First-principles data

CrFe2Ir in I-4m2 was studied in DFT-r2SCAN, where its volume equals 13.0 Å³ per atom.

Within DFT-r2SCAN, the 119Sn Mössbauer spectrum of tetragonal SrMgRhSn2 intermetallic in P4/nmm is found to have a mean isomer shift against CaSnO3 or SnO2 of 1.82 mm/s.